Simulation summary

Li4SrN2 (I41/amd), holes by HSE06 with spin–orbit coupling -> peak τ-scaled power factor σS²/τ at room temperature 8.1 ×10¹⁰ W/(m K² s), peak τ-scaled power factor σS²/τ at 600 K 15 ×10¹⁰ W/(m K² s), peak τ-scaled power factor σS²/τ at 900 K 17 ×10¹⁰ W/(m K² s)
Sr2SiSe2S2 (P21/m), holes by r2SCAN with spin–orbit coupling -> peak τ-scaled power factor σS²/τ at room temperature 4.4 ×10¹⁰ W/(m K² s), peak τ-scaled power factor σS²/τ at 600 K 11 ×10¹⁰ W/(m K² s), peak τ-scaled power factor σS²/τ at 900 K 15 ×10¹⁰ W/(m K² s)
Ba4InSbO8 (Cmmm), electrons by HSE06 with spin–orbit coupling -> peak τ-scaled power factor σS²/τ at room temperature 2.5 ×10¹⁰ W/(m K² s), peak τ-scaled power factor σS²/τ at 600 K 7.0 ×10¹⁰ W/(m K² s), peak τ-scaled power factor σS²/τ at 900 K 13 ×10¹⁰ W/(m K² s)
CsNb(PO4)2 (C2/m), electrons by HSE06 with spin–orbit coupling -> peak τ-scaled power factor σS²/τ at room temperature 10 ×10¹⁰ W/(m K² s), peak τ-scaled power factor σS²/τ at 600 K 23 ×10¹⁰ W/(m K² s), peak τ-scaled power factor σS²/τ at 900 K 31 ×10¹⁰ W/(m K² s)
In2AlSb3 (I-4m2, #119), hole-type charge carriers by r2SCAN with spin–orbit coupling (remark: The undoped crystal's own electrons and holes change the coefficient by 10 μV/K or more up to 10¹⁹ per cm³ at 900 K, and the second set's often at heavier doping and lower temperature too. Those values hang on the gap, and on giving electrons and holes the same relaxation time. r2SCAN usually makes a gap too narrow. HSE06 gives these bands a gap of 0.70 eV) -> maximum PF/τ at 600 K with a Seebeck coefficient of at least 100 μV/K in magnitude 15 ×10¹⁰ W/(m K² s)
cadmium germanium phosphide chalcopyrite, conduction electrons by r2SCAN with spin–orbit coupling -> maximum PF/τ at room temperature with a Seebeck coefficient of at least 100 μV/K in magnitude 11 ×10¹⁰ W/(m K² s)
Te2Se (P63mc, #186), conduction electrons by HSE06 with spin–orbit coupling -> peak τ-scaled power factor σS²/τ at 600 K 19 ×10¹⁰ W/(m K² s), peak τ-scaled power factor σS²/τ at 900 K 31 ×10¹⁰ W/(m K² s)
orthorhombic antiperovskite Ba3GeO, conduction electrons by r2SCAN with spin–orbit coupling (remark: The undoped crystal's own electrons and holes change the coefficient by 10 μV/K or more up to 10¹⁸ per cm³ at 600 K and up to 10¹⁹ at 900 K, and the second set's often at heavier doping and lower temperature too. Those values hang on the gap, and on giving electrons and holes the same relaxation time. r2SCAN usually makes a gap too narrow. HSE06 gives these bands a gap of 0.57 eV) -> maximum PF/τ at room temperature with a Seebeck coefficient of at least 100 μV/K in magnitude 3.3 ×10¹⁰ W/(m K² s), maximum PF/τ at 600 K with a Seebeck coefficient of at least 100 μV/K in magnitude 18 ×10¹⁰ W/(m K² s)
Zr(SO4)2 (zirconium(IV) sulfate) (Pnma, #62), hole-type charge carriers by r2SCAN with spin–orbit coupling (remark: The holes are so heavy that they may hop rather than move in bands, which the calculation assumes) -> peak τ-scaled power factor σS²/τ at room temperature 9.1 ×10¹⁰ W/(m K² s), peak τ-scaled power factor σS²/τ at 600 K 11 ×10¹⁰ W/(m K² s), peak τ-scaled power factor σS²/τ at 900 K 10 ×10¹⁰ W/(m K² s)
CaZr(BO3)2 (calcium zirconium borate) (R-3, #148), hole-type charge carriers by r2SCAN with spin–orbit coupling -> peak τ-scaled power factor σS²/τ at room temperature 20 ×10¹⁰ W/(m K² s), peak τ-scaled power factor σS²/τ at 600 K 31 ×10¹⁰ W/(m K² s), peak τ-scaled power factor σS²/τ at 900 K 32 ×10¹⁰ W/(m K² s)
Hf7ZrO16 (P-1, #2), hole-type charge carriers by r2SCAN with spin–orbit coupling -> peak τ-scaled power factor σS²/τ at room temperature 13 ×10¹⁰ W/(m K² s), peak τ-scaled power factor σS²/τ at 600 K 22 ×10¹⁰ W/(m K² s), peak τ-scaled power factor σS²/τ at 900 K 27 ×10¹⁰ W/(m K² s)
α-cesium hydrogen difluoride (I4/mcm, #140), hole-type charge carriers by r2SCAN with spin–orbit coupling -> peak τ-scaled power factor σS²/τ at room temperature 12 ×10¹⁰ W/(m K² s), peak τ-scaled power factor σS²/τ at 600 K 19 ×10¹⁰ W/(m K² s), peak τ-scaled power factor σS²/τ at 900 K 19 ×10¹⁰ W/(m K² s)